{"formula": "TlMoH₂Br₈", "sg": "P1̄", "xc": "r2SCAN+U+rVV10", "other spins edge below the valence band top [eV]": 0.48, "other spins edge above the conduction band bottom [eV]": 1.65}
{"formula": "C14H22Cu3O16S2", "sg": "P-1", "xc": "r2SCAN+rVV10", "elastic constant (C24) [GPa]": -2.0, "elastic constant (C25) [GPa]": 1.6, "elastic constant (C26) [GPa]": 0.5, "elastic constant (C34) [GPa]": 4.6, "elastic constant (C35) [GPa]": 7.6, "elastic constant (C36) [GPa]": 0.7}